Calculated properties

[DFT-HSE06] trigonal BaMgZnP₂ in P3m1, no. 156: volume per atom = 23.6 Å3/atom
[r2SCAN, from the optical spectrum] CsCl-type tin antimonide in Pm-3m, no. 221: Drude plasma frequency = 10.38 eV